{"formula": "Ni3BaGe2", "sg": "P6_3/mmc, no. 194", "xc": "r2SCAN meta-GGA", "(ρλ)_max (worst transport axis) [×10⁻¹⁶ Ω m²]": 61.8}
{"formula": "ScPd3Zn2", "sg": "Cmmm", "xc": "r2SCAN meta-GGA", "shear elastic modulus [GPa]": 49.6, "modulus of elasticity in tension [GPa]": 133, "lateral contraction ratio ν": 0.35, "theoretical density [g cm⁻³]": 9.11, "bulk modulus of elasticity [GPa]": 144, "universal elastic anisotropy index": 0.69}
{"formula": "LaY2Mg2", "sg": "I4/mmm", "xc": "r2SCAN meta-GGA", "shear elastic modulus [GPa]": 21, "modulus of elasticity in tension [GPa]": 53}
{"formula": "Mg9CuO10", "sg": "C2/m, no. 12", "case": "(1 1 3) surface plane, Mg9CuO10 termination above Mg9CuO10, from the bulk band edges", "xc": "r2SCAN meta-GGA", "surface IP [eV]": 3.96}
{"formula": "Cs3Y2N9H18", "sg": "R-3c, no. 167", "xc": "r2SCAN meta-GGA", "mean atomic volume [Å^3/atom]": 12.2}
{"formula": "Pt4Mg2B", "sg": "Cmmm, no. 65", "case": "-3% biaxial strain in the (001) plane", "xc": "HSE03", "calculated band gap E_g [eV]": 0.00}
{"formula": "Al7AuSr2", "sg": "P4mm, no. 99", "case": "V_Al^0 defect (site 4 of 5), 40-atom cell", "xc": "HSE06 hybrid DFT", "DOS near E_F (about ±0.4 eV) [states/eV per atom]": 0.282}
{"formula": "CaPtSi3", "sg": "I4mm", "case": "neutral Pt vacancy, Pt-rich", "xc": "r2SCAN meta-GGA", "formation energy without structural relaxation [eV]": 4.12}
{"formula": "aluminum nitride", "sg": "P4_2/mnm, no. 136", "case": "Eu_Al defect, in the growth that favours it most", "xc": "r2SCAN with HSE06 band edges", "formation energy at the VBM for charge state +1 [eV]": 1.72, "formation energy at the VBM for charge state 0 [eV]": 2.49, "formation energy at the VBM for charge state -1 [eV]": 6.00, "formation energy at the VBM for charge state -2 [eV]": 12.06}
{"formula": "Cu2TeBr6", "sg": "R-3", "xc": "vdW-DF2", "formation energy [eV/atom]": -0.60}
{"formula": "FePr2BaS5", "sg": "I4/mcm, no. 140", "xc": "r2SCAN meta-GGA", "incompressibility [GPa]": 65}
{"formula": "tetragonal silicon disulfide", "sg": "I-42d, no. 122", "case": "-4.5% uniaxial strain along [001]", "xc": "PBEsol on HSE06 bands + SOC", "electron mobility (directional average, 300 K) [cm²/(V s)]": 115.8, "longitudinal electron mobility (parallel to stress, 300 K) [cm²/(V s)]": 150.6, "electron mobility μ_e at room temperature averaged over directions normal to the stress axis [cm²/(V s)]": 98.43, "hole mobility μ_h at room temperature (averaged over directions) [cm²/(V s)]": 24.60, "hole mobility along the stress direction at room temperature [cm²/(V s)]": 27.39, "average μ_h normal to the stress axis at room temperature [cm²/(V s)]": 23.20}